Computed values

We ran r2SCAN+rVV10 on CsDyCdSe3 (space group No. 63) (300 K) and found that its frequency below which heat is carried (50%) is 37 cm-1 and its frequency below which heat is carried (90%) is 116 cm-1. We ran DFT (r2SCAN) on orthorhombic BeSiN2 (space group Pna21) (at 300 K) and found that its frequency below which heat is carried (50%) is 194 cm-1 and its frequency below which heat is carried (90%) is 443 cm-1. We ran DFT (r2SCAN) on SiS2 (silicon disulfide) (space group No. 33) (600 K) and found that its frequency below which heat is carried (50%) is 60 cm-1 and its frequency below which heat is carried (90%) is 212 cm-1. We ran DFT (r2SCAN) on Li4Ga3Si3O12Br (space group P-43n) (at 600 K) and found that its frequency below which heat is carried (50%) is 40 cm-1 and its frequency below which heat is carried (90%) is 104 cm-1. When RbLaMo2O8 (space group No. 126) (600 K) is calculated with DFT (r2SCAN), the frequency below which heat is carried (50%) is 50 cm-1 and the frequency below which heat is carried (90%) is 187 cm-1. We ran DFT (r2SCAN) on Cu2MnCr3Se8 (space group R-3m) (at 300 K) and found that its frequency below which heat is carried (50%) is 45 cm-1 and its frequency below which heat is carried (90%) is 105 cm-1. We ran DFT (r2SCAN) on ZnMnGa4S8 (space group No. 81) (300 K) and found that its frequency below which heat is carried (50%) is 48 cm-1 and its frequency below which heat is carried (90%) is 79 cm-1. When Ti4C3N (space group No. 221) (300 K) is calculated with DFT (r2SCAN), the frequency below which heat is carried (50%) is 155 cm-1 and the frequency below which heat is carried (90%) is 349 cm-1.